Simulation summary

DFT-PBE run on Ta2MoN3 (P63/mmc) finished: volume of the conventional unit cell = 127.9 Å³, number of atoms in the cell = 12, volume per atom = 10.66 Å³
DFT-r2SCAN run on Y5P (R-3m) finished: volume of the conventional unit cell (hexagonal axes, Z = 3) = 561.9 Å³, volume per atom = 31.22 Å³
r2SCAN+rVV10 run on (H3O)Ca(HSO4)3 (R3c, #161) finished: volume of the conventional unit cell (hexagonal axes) = 1555 Å³, number of atoms in the cell = 138
r2SCAN+rVV10 run on NaAsS2 (P21/c) finished: volume of the conventional unit cell = 363.4 Å³, number of atoms in the cell = 16